DFT results

r²SCAN run on A15 AuTa3 finished: volumetric mass density = 17.37 g/cc, energy of cohesion = 6.88 eV/atom, DOS at the Fermi level = 1.47 per eV per atom
GGA-PBEsol run on Cd5PtLa3 (P-62m, No. 189) finished: volumetric mass density = 8.67 g/cc, DOS at the Fermi level = 0.88 per eV per atom
r²SCAN run on IrAcH3 (Pm-3m, No. 221) finished: volumetric mass density = 11.83 g/cc, E_hull (compound itself excluded from the hull) = 172 meV per atom, energy of cohesion = 4.02 eV/atom, DOS at the Fermi level = 0.24 per eV per atom
GGA-PBE run on LiBiO2 (Ibam) finished: volumetric mass density = 6.89 g/cc, E_hull (compound itself excluded from the hull) = 6 meV per atom, energy of cohesion = 4.08 eV/atom
r²SCAN run on Mn2LiHS2 (I-4m2, No. 119) finished: volumetric mass density = 3.10 g/cc, E_hull (compound itself excluded from the hull) = 93 meV per atom, energy of cohesion = 3.57 eV/atom
r²SCAN run on SrK2P4O12 (I-4, No. 82) finished: volumetric mass density = 2.84 g/cc, E_hull (compound itself excluded from the hull) = -13 meV per atom, energy of cohesion = 5.29 eV/atom; vs experiment: density 2.838 g/cm³ (tetragonal, X-ray diffraction)
r²SCAN run on Hf3LiH8 (Pm-3m, No. 221) finished: volumetric mass density = 9.01 g/cc, energy of cohesion = 3.80 eV/atom, DOS at the Fermi level = 0.14 per eV per atom
r2SCAN+rVV10 run on BiAg2LaTe4 (P2/m, No. 10) finished: volumetric mass density = 7.40 g/cc, E_hull (compound itself excluded from the hull) = 85 meV per atom, energy of cohesion = 3.52 eV/atom